{"compound": "BaLa2Mn3O9", "space_group": "P-3c1", "method": "r²SCAN+U", "E above hull [meV per atom]": 3, "DOS at E_F [per eV per atom]": 0.06, "γ_band [mJ/(mol K²)]": 2.2, "calculated density [g/cm3]": 6.68}
{"compound": "AlAu3Ca3", "space_group": "C2/m", "method": "r2SCAN meta-GGA", "E above hull [meV per atom]": 37, "cohesive energy of the solid [eV/atom]": 3.65, "DOS at E_F [per eV per atom]": 0.54, "γ_band [mJ/(mol K²)]": 8.96, "calculated density [g/cm3]": 7.28, "formation energy with SOC [eV/atom]": -0.790}
{"compound": "CrRuSb6", "space_group": "C2/m", "method": "r²SCAN+rVV10", "E above hull [meV per atom]": 55, "cohesive energy of the solid [eV/atom]": 3.49, "DOS at E_F [per eV per atom]": 0.53, "γ_band [mJ/(mol K²)]": 9.92, "calculated density [g/cm3]": 7.07, "formation energy with SOC [eV/atom]": -0.092}
{"compound": "Al7Au3Ce", "space_group": "R-3c", "method": "r2SCAN meta-GGA", "E above hull [meV per atom]": 20, "cohesive energy of the solid [eV/atom]": 4.13, "DOS at E_F [per eV per atom]": 0.27, "γ_band [mJ/(mol K²)]": 6.9, "calculated density [g/cm3]": 7.59, "formation energy with SOC [eV/atom]": -0.584}